Simulation summary

formula & space group & method & remark & bulk modulus divided by modulus of rigidity & speed of longitudinal sound waves [km s⁻¹] & shear wave velocity [km s⁻¹] & average sound velocity [km s⁻¹] & Debye characteristic temperature [K] & theoretical minimum κL [W m-1 K-1] & experiment \\
\hline
Sm-type yttrium & - & r²SCAN & metallic, and in good metals electrons carry most of the heat & 1.49 & 4.20 & 2.50 & 2.77 & 256 & 0.49 & Y (P63/mmc): longitudinal speed of sound 4.1 km/s (293 K); Y (α, P63/mmc): transverse speed of sound 2420 m/s, Debye temperature 258 K (from elastic constants, value at 0 K) \\
Zn2In2Se5 & R3m & r²SCAN+rVV10 & - & 2.62 & 3.76 & 1.89 & 2.12 & 216 & 0.49 & - \\
indium phosphate & I41/amd & r²SCAN & - & 2.41 & 6.90 & 3.57 & 3.99 & 534 & 1.6 & - \\
Nb4W5 & I4/mmm & r²SCAN & metallic, and in good metals electrons carry most of the heat & 2.70 & 5.11 & 2.54 & 2.85 & 333 & 0.87 & - \\